r2SCAN predicts that Ac2CuOsO8 (P-1) has a magnetic moment of 0.00 μB/formula unit.
HSE06 predicts that CuGaAlO2(PO4) (Cc) has a magnetic moment of 0.00 μB/formula unit.
r2SCAN gives CuNb3O8 (P21/c) a magnetic moment of 0.00 μB/formula unit.
HSE06 gives Fe5Co2Ni5 (C2/m) (remark: another spin order may be lower) a magnetic moment of 22.58 μB/formula unit.
r2SCAN+rVV10 predicts that Tl4BaI6 (P4/mnc) has a magnetic moment of 0.00 μB/formula unit.
HSE06+D3 gives LiInCl2 (I4/mcm) a magnetic moment of 0.00 μB/formula unit.
r2SCAN gives NaMn3N4 (Pm-3m) a magnetic moment of 2.69 μB/formula unit.
PBEsol predicts that Mn4Fe4Co (I4/mmm) (remark: another spin order may be lower) has a magnetic moment of 14.07 μB/formula unit.